First-principles data

Formula & Space group & Method & net moment m per formula unit [Bohr magnetons] \\
\hline
tetragonal Ni3P & I-4 & r2SCAN & 0.00 \\